First-principles data

formula, symmetry, method, remark, energy of mixing from Fr2MnCl6 and Fr2MnI6 in the Fm-3m structure [meV/atom]
Fr2MnI5Cl, I4mm, PBEsol+U, doubtful: it includes the strain energy of another functional's geometry, 2.398